Computed values

formula, space group, functional, result
YScGe, I4/mmm, DFT-PBEsol, unit cell volume (Z = 4) 269.6 Å³
Zn2In2N2SO, Pm, DFT-PBEsol, unit cell volume 124.5 Å³; number of formula units Z 1
Sm-Pd-Al compound SmPd2Al3, P6/mmm, RPBE, unit cell volume (Z = 1) 111.2 Å³
Ta2O5, I4/mmm, DFT-PBEsol, unit cell volume 264.4 Å³; number of formula units Z 2
Ir2ZnAl, Fm-3m, PET-OMat-S (machine-learned potential), unit cell volume 221.2 Å³; number of formula units Z 4
NaAgSc2Se4 (sodium silver scandium selenide), P4/mmm, DFT (r2SCAN), unit cell volume 171.3 Å³; number of formula units Z 1
MgSiS3, Cc, DFT-PBEsol, unit cell volume 443.2 Å³; number of atoms in the cell 20; volume per atom 22.16 Å³
Al3CuP2Te2, P-4m2, hybrid DFT (HSE06), unit cell volume (Z = 1) 190.4 Å³; volume per atom 23.80 Å³
Pd3PtSi8 (palladium platinum silicide), C2/m, MACE-MPA-0 (machine-learned potential), unit cell volume (24 atoms) 387.8 Å³
Hf-Zr-In compound HfZr9In2, P4/mmm, DFT (r2SCAN), unit cell volume 272.0 Å³; number of formula units Z 1
RuAs4, P21/c, r2SCAN+rVV10, unit cell volume (Z = 2) 186.9 Å³
Ca3NiPd, C2/m, DFT (r2SCAN), unit cell volume (20 atoms) 509.4 Å³